Computed values

Compound & Symmetry & Functional & Result \\
\hline
PaCs$_{2}$Cl$_{6}$ & Fm$\bar{3}$m, #225 & r2SCAN+rVV10 & magnitude of the spin contribution to the protactinium magnetic moment in the presence of SOC 0.85 μB; total spin magnetization with SOC 0.94 μB per formula unit \\
HfTi3Mn2 & P4/mmm & DFT (r2SCAN) & magnitude of the spin contribution to the manganese magnetic moment in the presence of SOC 2.73 μB; total spin magnetization with SOC 2.34 μB per formula unit \\
NbTaY$_{2}$Si$_{2}$ & P$\bar{4}$m2, #115 & DFT (r2SCAN) & magnitude of the spin contribution to the yttrium magnetic moment in the presence of SOC 0.21 μB; total spin magnetization with SOC 1.26 μB per formula unit \\
AmAg$_{3}$S$_{3}$ & R$\bar{3}$, #148 & DFT (r2SCAN) & magnitude of the spin contribution to the americium magnetic moment in the presence of SOC 5.76 μB; total spin magnetization with SOC 5.85 μB per formula unit \\
Sn$_{2}$Sc$_{2}$Eu$_{2}$O & I4/mmm, #139 & DFT (r2SCAN) & magnitude of the spin contribution to the europium magnetic moment in the presence of SOC 6.71 μB; total spin magnetization with SOC 13.87 μB per formula unit \\
PuAl$_{2}$Br$_{8}$ & C2/c, #15 & r2SCAN+rVV10 & magnitude of the spin contribution to the plutonium magnetic moment in the presence of SOC 5.39 μB; total spin magnetization with SOC 5.87 μB per formula unit \\
FeAm4OS6 & P63mc & DFT (r2SCAN) & magnitude of the spin contribution to the iron magnetic moment in the presence of SOC 3.52 μB; magnitude of the spin contribution to the americium magnetic moment in the presence of SOC 5.30 μB; magnitude of the spin contribution to the sulfur magnetic moment in the presence of SOC 0.16 μB; total spin magnetization with SOC 19.38 μB per formula unit \\
IrAc$_{2}$LiO$_{6}$ & P2$_{1}$/c, #14 & DFT (r2SCAN) & magnitude of the spin contribution to the iridium magnetic moment in the presence of SOC 0.75 μB; total spin magnetization with SOC 1.81 μB per formula unit \\
Cr$_{6}$WV$_{5}$ & Cmmm, #65 & DFT (r2SCAN) & magnitude of the spin contribution to the vanadium magnetic moment in the presence of SOC 0.97 μB; magnitude of the spin contribution to the tungsten magnetic moment in the presence of SOC 0.44 μB; total spin magnetization with SOC 3.57 μB per formula unit \\
LaPtCrO6 & P-31c & DFT (r2SCAN) & magnitude of the spin contribution to the chromium magnetic moment in the presence of SOC 1.32 μB \\
PuBiLi$_{2}$O$_{6}$ & R$\bar{3}$, #148 & r2SCAN+U & magnitude of the spin contribution to the plutonium magnetic moment in the presence of SOC 1.20 μB \\
Ti4Nb3Bi & P4/mmm & DFT (r2SCAN) & magnitude of the spin contribution to the titanium magnetic moment in the presence of SOC 0.89 μB \\